Computed values

At the r2SCAN meta-GGA level, Al8SbAs7 in F-43m shows a gravimetric heat capacity (T = 300 K) of 0.411 J/g·K.